DFT results

When PbCd2SeTe2 (Cm, no. 8) is calculated with WC, the cell volume (12 atoms) is 431.6 Å³.
When γ-tellurium dioxide (P212121, no. 19) is calculated with HSE06, the cell volume (12 atoms) is 197.2 Å³.